Computed values

Q: What does TM give for Bi2IrZr6 (P-62m)?
A: The unit cell volume (Z = 1) is 200.1 Å³.

Task: estimate the r2SCAN+D3(BJ) result for BiCoSn (R-3m).
Answer: unit-cell volume (hexagonal axes, Z = 6) 386.8 Å³

Q: What does DFT (r2SCAN) give for AgHgPS3 (Cc)?
A: The unit cell volume (24 atoms) is 530.2 Å³.

Q: What does r2SCAN+rVV10 give for Cl5Cs3I2Pb2 (I4/mmm)?
A: The unit cell volume (24 atoms) is 945.1 Å³ and the volume per atom is 39.38 Å³.

Task: estimate the DFT (r2SCAN) result for cubic rubidium lead trichloride.
Answer: conventional cell volume 180.6 Å³ and number of formula units Z 1

Task: estimate the DFT (r2SCAN) result for CeInNi4 (F-43m).
Answer: unit cell volume (Z = 4) 348.5 Å³

Task: estimate the DFT (r2SCAN) result for Ag2Li (I4/mmm).
Answer: unit cell volume 97.02 Å³ and number of atoms in the cell 6

Q: What does DFT (PBEsol) give for NbTi (Imma)?
A: The unit cell volume is 135.8 Å³, the number of atoms in the cell is 8 and the volume per atom is 16.97 Å³.

Task: estimate the r2SCAN+rVV10 result for HfK2Pu2Se6 (C2/m).
Answer: volume of the unit cell (22 atoms) 673.9 Å³

Task: estimate the DFT (r2SCAN) result for Sb3Sc4Se (Pmm2).
Answer: volume of the unit cell (Z = 1) 198.8 Å³

Task: estimate the DFT (r2SCAN) result for Fe6CoRh (Cmmm).
Answer: unit cell volume 193.0 Å³, number of formula units Z 2 and volume per atom 12.06 Å³

Q: What does r2SCAN+D3(BJ) give for La2TiNbGe2 (P-4m2)?
A: The volume of the conventional unit cell (6 atoms) is 138.5 Å³.

Task: estimate the PET-OMat-S (machine-learned potential) result for Ca3PBi (P-6m2).
Answer: unit cell volume (Z = 1) 184.0 Å³

Q: What does DFT (PBEsol) give for Ge2Mg2NP3 (C2)?
A: The conventional cell volume is 299.8 Å³, the number of formula units Z is 2 and the volume per atom is 18.73 Å³.

Q: What does HISS give for Ag2Ga2S3Se (C2)?
A: The unit cell volume is 355.6 Å³, the number of formula units Z is 2 and the volume per atom is 22.23 Å³.

Task: estimate the DFT (r2SCAN) result for LaRu3Ta2 (P4/mmm).
Answer: cell volume V (12 atoms) 214.2 Å³

Q: What does DFT (r2SCAN) give for Ag (Fm-3m)?
A: The unit cell volume is 69.27 Å³ and the number of atoms in the cell is 4.

Task: estimate the DFT (LDA) result for As4Ga3In3N2 (P3m1).
Answer: volume of the conventional unit cell 244.7 Å³ and number of atoms in the cell 12

Task: estimate the r2SCAN, at 300 K with vibrations result for geikielite (magnesium titanate).
Answer: unit cell volume (hexagonal axes, Z = 6) 310.8 Å³ and volume per atom 10.36 Å³

Q: What does optB88-vdW give for CdPbSe2 (P4/mmm)?
A: The cell volume V is 110.5 Å³ and the number of atoms in the cell is 4.

Q: What does DFT (r2SCAN) give for BeN2Ta (P6_3mc)?
A: The unit cell volume is 75.92 Å³ and the number of atoms in the cell is 8.

Q: What does DFT (r2SCAN) give for GaNY3 (Pm-3m)?
A: The volume of the unit cell is 106.2 Å³ and the number of atoms in the cell is 5.

Q: What does PET-OMat-S+D3(BJ) (machine-learned potential) give for Se3TeW2 (Imm2)?
A: The cell volume is 510.1 Å³, the number of atoms in the cell is 24 and the volume per atom is 21.25 Å³.

Q: What does DFT (r2SCAN) give for Ag3AuCsP2Rb (Cm)?
A: The unit-cell volume (Z = 2) is 516.3 Å³.

Task: estimate the DFT (r2SCAN) result for AsGaIn4Sb4 (Imm2).
Answer: unit cell volume 651.7 Å³ and number of atoms in the cell 20

Q: What does PET-OMat-S+D3(BJ) (machine-learned potential) give for C12H18Cd2Cl4N6S2 (P-1)?
A: The cell volume V is 533.3 Å³, the number of atoms in the cell is 44 and the volume per atom is 12.12 Å³.

Task: estimate the MACE-MPA-0 (machine-learned potential) result for ScNbGa2 (Pmmm).
Answer: unit cell volume (4 atoms) 69.28 Å³

Task: estimate the r2SCAN+rVV10 result for spinel zinc silicate.
Answer: unit-cell volume (Z = 8) 536.0 Å³ and volume per atom 9.572 Å³

Q: What does DFT (r2SCAN) give for Zr4N5 (C2/m)?
A: The volume of the unit cell (18 atoms) is 237.8 Å³ and the volume per atom is 13.21 Å³.

Task: estimate the r2SCAN+rVV10 result for CoTaTe2 (P2_1/c).
Answer: cell volume (Z = 4) 365.1 Å³

Q: What does r2SCAN+U give for CoO2Sr (Fdd2)?
A: The unit-cell volume (32 atoms) is 447.7 Å³ and the volume per atom is 13.99 Å³.

Task: estimate the PET-OMat-S (machine-learned potential) result for AlGaIn2Te4 (I-42m).
Answer: conventional cell volume 505.5 Å³, number of formula units Z 2 and volume per atom 31.59 Å³